| compound | symmetry | method | result |
|---|---|---|---|
| hexagonal TcRu2RhB6 | No. 187 | r2SCAN meta-GGA | cell volume 188.4 Å³; number of atoms in the cell 20 |
| monoclinic Sb3S4 | No. 12 | SCAN+rVV10 | cell volume (14 atoms) 347.0 Å³; volume per atom 24.79 Å³ |
| cubic Y4Po3Te | No. 221 | r2SCAN+SOC | cell volume 249.2 Å³; number of formula units Z 1 |
| Y3AgF10 | Fm-3m | r2SCAN meta-GGA | cell volume (112 atoms) 1512 Å³; volume per atom 13.50 Å³ |
| tetragonal In5P4As | No. 119 | GGA-PBEsol | cell volume 519.0 Å³; number of formula units Z 2 |
| rhombohedral PbSi4CGe4 | No. 160 | GFN1-xTB (tight binding) | cell volume (hexagonal axes, Z = 3) 650.6 Å³ |
| trigonal K3V5O14 | No. 157 | r2SCAN meta-GGA | cell volume 327.8 Å³; number of formula units Z 1 |
| rhombohedral ordered Sc0.5Al0.5N | No. 166 | GGA-PBE | cell volume (hexagonal axes, 12 atoms) 120.0 Å³ |